We ran DFT (PBEsol) on hexagonal LaIr5 intermetallic (space group P6/mmm) and found that its unit-cell volume (Z = 1) is 105.1 Å³.
We ran GFN1-xTB (tight binding) on rock-salt PbTe (space group Fm-3m) and found that its conventional cell volume (8 atoms) is 241.3 Å³ and its volume per atom is 30.17 Å³.
When orthorhombic tungsten mercury thallium fluoride (WHg2TlF6) (space group Immm) is calculated with DFT (PBEsol), the volume of the conventional unit cell is 439.5 Å³, the number of atoms in the cell is 20 and the volume per atom is 21.98 Å³.
When orthorhombic Pr2Ni2ON3 (space group Fmmm) is calculated with DFT (PBEsol), the volume of the unit cell (Z = 4) is 366.8 Å³ and the volume per atom is 11.46 Å³.
We ran MACE-MPA-0 (machine-learned potential) on tetragonal LaNiNb2O7I (space group P4/mmm) and found that its volume of the unit cell (Z = 1) is 189.9 Å³.
When orthorhombic lanthanum chromium selenide (LaCrSe3) (space group Pnma) is calculated with r²SCAN+rVV10, the unit cell volume (Z = 4) is 448.6 Å³ and the volume per atom is 22.43 Å³.
When trigonal InB2N3 (space group P3m1) is calculated with DFT-LDA, the unit cell volume is 102.5 Å³ and the number of formula units Z is 2.
When monoclinic mercury zinc beryllium sulfide (HgZn2Be2S5) (space group P21) is calculated with r²SCAN+rVV10, the unit cell volume is 362.6 Å³ and the number of formula units Z is 2.